{"compound": "monoclinic Ca₈Pd₂Ag intermetallic", "space_group": "Cm", "method": "r²SCAN", "remark": "elastically unstable", "density [g/cm³]": 3.05}